Simulation summary

| crystal | symmetry | system | theory | remark | result |
|---|---|---|---|---|---|
| LiAgMgBr4 | #74 | - | r2SCAN+rVV10 | - | electron band mass 0.30 m0 |
| melt-quenched amorphous Al-Si-Mg-O (cation ratio Al:Si:Mg = 56:31:13) | - | - | r²SCAN | a learned potential made the glass | formation energy -3.020 eV/atom |
| LiZn2V3O8 | #15 | - | r2SCAN+U | - | energy separation to the next valence band of the same spin 0.01 eV |
| Sr2LaZn | #99 | - | r²SCAN | metallic, and in good metals electrons carry most of the heat | Pugh ratio (K/G) 1.49; longitudinal sound velocity 3.15 km s⁻¹; speed of sound (transverse waves) 1.87 km s⁻¹; Debye sound velocity vD 2.07 km s⁻¹; Debye characteristic temperature 181 K; lower limit of lattice thermal conductivity 0.33 W m-1 K-1 |
| Fr2Cu2F7 | #12 | - | r2SCAN shifted to the HSE06 gap | - | energy at which direct absorption first reaches 10 per micrometre 1.08 eV; η_max of an ideal 0.5 μm thick solar cell (direct transitions only) 28.2 % |
| ordered Ta0.5Nb1.5PN | #8 | - | GGA-PBEsol | - | atomic volume 13.2 Å³ per atom |
| Y4Zr3O12 | #2 | - | r²SCAN | - | minimum zirconium–oxygen bond distance d_min 2.06 Å; minimum yttrium–oxygen bond distance d_min 2.18 Å |
| BaZn3F9 | P6/mmm | - | r²SCAN | - | unscreened Drude plasma frequency ħω_p 1.86 eV; lowest of the three principal unscreened plasma energies 1.38 eV; energy of the lowest plasmon mode 1.82 eV; photon-energy span of the clear window above the plasmon 5.71 eV; solar absorptance of an opaque sample 73 %; luminous transmittance of a 10 nm thick film 97 % |
| Ba2ThCd2Sb4 | #12 | - | r2SCAN+rVV10 | - | energy above the hull (EAH) 0.0 meV/atom; cohesive energy 3.69 eV/atom; density ρ 6.76 g/cc; SOC-corrected formation energy -0.953 eV/atom |
| SnGe12Si | #160 | pressure: 4 GPa | PET-OMAD-S (machine-learned potential) | - | atomic volume 22.1 Å³ per atom |
| crystalline TiWN2 on amorphous HfO2 with 4.5 O/nm² between them | - | - | r2SCAN with HSE06 band edges | a learned potential made the glass; doubtful | hole injection barrier 3.26 eV |
| NaBeCrS3 | Cmcm | - | r²SCAN | - | electron band mass 1.10 m0 |